Computed values

r2SCAN meta-GGA predicts that monoclinic Sc$_{2}$GeO$_{5}$ (C2/c, no. 15) has an electron effective mass m* of 1.50 m₀.